Within HSE06+D3, AsCa2I [R-3m, No. 166] is found to have a net magnetic moment μ of 0.00 Bohr magnetons per atom.

Th2Si(P2O7)3 [P21/m] was studied in r2SCAN, where its mean atomic volume equals 14.4 Å³ per atom.